Simulation summary

chromium germanium tritelluride (CrGeTe₃) (R3̄), scheme: MBD-FI, parts: layers
functional: HSE06+TS (on r²SCAN+rVV10's structures)
exfoliation energy in HSE06+TS: 20.7 meV/Å²

CaMnCoGe2 (I-4m2)
functional: DFT (r2SCAN)
resistivity times mean free path along worst axis: 25.5 ×10⁻¹⁶ Ω m²
spin polarisation of current: 44 %

Ti4AlC2Sb (P-6m2)
functional: DFT (r2SCAN)
states at the Fermi level per eV per atom of its element (Ti 3d): 0.54
states at the Fermi level per eV per atom of its element (Al 3p): 0.11
states at the Fermi level per eV per atom of its element (C 2p): 0.040
states at the Fermi level per eV per atom of its element (Sb 5s): 0.016
states at the Fermi level per eV per atom of its element (Sb 5p): 0.34

lanthanum diarsenide (LaAs₂) (Cc)
functional: DFT (r2SCAN)
switching barrier upper bound: 71.6 meV/atom
polar well depth upper bound: 71.6 meV/atom
non-polar reference's energy above the crystal: 71.6 meV/atom

zinc hexathiohypodiphosphate (Zn₂P₂S₆) (C2/m)
functional: r²SCAN and r²SCAN+rVV10
highest polar longitudinal frequency: 600 cm-1

AgInSTe (I212121)
functional: DFT (r2SCAN)
lattice constant a: 6.082 Å
lattice constant b: 6.323 Å
lattice constant c: 12.03 Å
density: 5.487 g/cm³
mean distance to the nearest neighbour: 2.600 Å

yttrium titanium oxysulfide (Y₂Ti₂O₅S₂) (I4/mmm), T/K = 300
functional: DFT (r2SCAN)
cubic forces at classical thermal displacements percent of harmonic: 15
four phonon percent of heat carrying phonons scattering: 6
tunnelling percent of conductivity: 7

Sn₂GaY₆ (P6̄2m)
functional: DFT (r2SCAN)
electrons per atom (filled shells, Y 4d): 2.0
band centre from the Fermi level (filled shells, Y 4d): -1.43 eV
electrons per atom (filled shells, Ga 4s): 1.2
band centre from the Fermi level (filled shells, Ga 4s): -6.20 eV
electrons per atom (filled shells, Ga 4p): 2.7
band centre from the Fermi level (filled shells, Ga 4p): -1.46 eV

zinc monoxide (ZnO) (P6₃mc), (213̄0) face, ZnO (out of Zn₃O₃) termination above Zn₂O₂ (out of Zn₃O₃) and Zn₂O₂, from the bulk band edges
functional: DFT (r2SCAN)
surface ionization energy: 6.09 eV
expt.: ZnO (zincite, P63mc): surface ionisation energy 7.8 eV (film, nanostructure, nanocrystalline coating, surface not cleaned in vacuum, XPS valence band edge)

CrSb (0001) grown on TaSb₂ (201̄)
functional: r²SCAN+rVV10
work of separation: 1.81 J/m²
shortest distance across: 2.59 Å
contact potential: -1.46 eV

TiMn₂S₆ (C2/m)
functional: r²SCAN+rVV10
formation energy: -1.02 eV/atom

C₁₄H₂₀Cl₂N₂Na₂O₇S₂ (C2)
functional: r²SCAN+rVV10 shifted to the HSE06 gap
refractive index at long wavelengths: 1.72
electronic permittivity: 2.94
refractive index at 589 nm: 1.75
birefringence at long wavelengths: 0.133
birefringence at 589 nm: 0.149
Abbe number: 31

Tl2PdCr2S6 (C2/m)
functional: DFT (r2SCAN)
hole mass (at 3° from c): 0.36 m_e
hole mass (along b): 2.0 m_e
hole mass (at 3° from the normal to the bc plane): 2.2 m_e

AuPd₃Ca₂ (R3̄m)
functional: DFT (r2SCAN)
interband ε2 (3 eV): 9.4
interband ε2 (5 eV): 4.5

AlGaNP (Cm)
functional: hybrid DFT (HSE06)
calculated widest gap near the Fermi level: 0.893 eV
calculated gap between filled and empty levels: 0.893 eV

Ga₃Rh₂Zr₂ (C2/m)
functional: DFT (r2SCAN)
electrons per atom (filled shells, Ga 4p): 2.3
band centre from the Fermi level (filled shells, Ga 4p): -3.44 eV

amorphous Al₂O₃-doped TiO₂ (9.9 mol% Al₂O₃)
functional: r²SCAN with HSE06's shift
remark: a learned potential made the glass
calculated Tauc gap: 4.105 eV
refractive index at 633 nm: 2.312

Ba3Rh2Sn3 (Cmcm)
functional: DFT (r2SCAN)
width of hyperbolic range: 0.00 eV
mean interband ε2 from 800 to 2500 nm: 27

La5Rh2 (C2/c)
functional: DFT (r2SCAN)
energy above hull: 8 meV/atom
cohesive energy: 4.90 eV/atom
density: 7.01 g/cm³

strontium selenogallate (SrGa₂Se₄) (Cccm)
functional: DFT (r2SCAN)
shear modulus: 21 GPa
Young's modulus: 51 GPa

LaCO (C2/m)
functional: r²SCAN shifted to the HSE06 gap
refractive index at long wavelengths: 2.05
electronic permittivity: 4.18
refractive index at 589 nm: 2.10
birefringence at long wavelengths: 0.167
birefringence at 589 nm: 0.187
Abbe number: 30

MnMo₄SiB₂ (I4/mcm)
functional: DFT (r2SCAN)
field gradient Vzz (Mo): -6.28 ×10²¹ V/m²
field gradient's asymmetry (Mo): 0.10
quadrupole coupling size (Mo): 3.34 MHz
highest NQR line (Mo): 1.00 MHz
field gradient Vzz (Mn): 0.92 ×10²¹ V/m²
field gradient's asymmetry (Mn): 0.87

K₃Ge(OH)S₃·H₂O (P1̄), S_Ge defect, assuming phase equilibrium with the bulk decomposition products
functional: r²SCAN with HSE06 band edges
remark: further charges may be stable
formation energy with Fermi level at valence band top (charge +2): 0.43 eV
formation energy with Fermi level at valence band top (charge +1): 2.23 eV
formation energy with Fermi level at valence band top (charge 0): 3.51 eV
formation energy with Fermi level at valence band top (charge -1): 6.42 eV
formation energy with Fermi level at valence band top (charge -2): 9.18 eV

SnCo₃Mg₂ (P6₃/mmc)
functional: DFT (r2SCAN)
net magnetic moment: 0.77 μB/atom

CuPtHfSc (F4̄3m)
functional: DFT (r2SCAN)
interband ε2 (3 eV): 5.6
interband ε2 (5 eV): 11

Sn₂CuRhLa (P4/nmm)
functional: DFT (r2SCAN)
plasma frequency: 4.61 eV
rms Fermi velocity: 5.97 ×10⁵ m/s
resistivity times mean free path: 14.6 ×10⁻¹⁶ Ω m²
lowest plasma frequency: 3.53 eV
highest plasma frequency: 5.07 eV
resistivity times mean free path along best axis: 12.4 ×10⁻¹⁶ Ω m²

Zn₆SeTe₅ (Cm), V_Te⁰ defect (site 5 of 5), 36 atoms per supercell
functional: hybrid DFT (HSE06)
calculated widest gap near the Fermi level: 1.949 eV
calculated gap between filled and empty levels: 1.949 eV

bixbyite scandium sesquioxide, Agᵢ diffusion, charge state +1
functional: DFT (r2SCAN)
migration barrier (in all three dimensions): 1.29 eV

Co₆TiZr₂Sc₃ (Cmmm), +1.2% (001) biaxial strain
functional: DFT (PBEsol)
lowest optical phonon at the zone centre (negative if imaginary): 98.81 cm⁻¹

InFeY₂ (P4/mmm)
functional: DFT (r2SCAN)
reflectance (450 nm): 49 %
reflectance (550 nm): 48 %
reflectance (633 nm): 45 %
reflectance (650 nm): 44 %

Au2Zn2In (I4/mmm), (100) surface, 9.2 Å film
functional: r²SCAN+D3(BJ)+SOC
density of states within about 0.2 eV of the Fermi level: 0.330 states/eV per atom

In₂Sr₃Ge₃O₁₂ garnet, T/K = 600
functional: DFT (r2SCAN)
frequency below which heat is carried (50%): 45 cm-1
frequency below which heat is carried (90%): 155 cm-1